tantalum telluride (Ta2Te) (#129) was studied in optB86b-vdW, where its unit cell volume equals 129.2 Å³ and its number of atoms in the cell equals 6.

cesium uranium oxide (Cs2U2O7) (#12) was studied in DFT-r2SCAN, where its unit cell volume (22 atoms) equals 437.6 Å³.